Simulation summary

Compound & Symmetry & Theory & Volume of the unit cell [Å³] & Number of formula units Z \\
\hline
Sn₂Ge₆Se₆TeS & No. 44 & r2SCAN & 782.5 & 2 \\